Simulation summary

GAM predicts that Y2Fe4Si3Ge [Amm2] has a N(E) within ~0.4 eV of E_F of 1.052 states/eV per atom and a mixing enthalpy with respect to I4/mmm YFe2Ge2 and I4/mmm YFe2Si2 of 57.38 meV/atom.